Calculated properties

Compound & Space group & Method & Formation energy [eV atom⁻¹] \\
\hline
Cu2MgLa2 & P4/mbm & DFT-r2SCAN & -0.18 \\
ZnSnS2 & P3m1 & PET-MAD-S 1.6+D3(BJ) (machine-learned potential) & -0.66 \\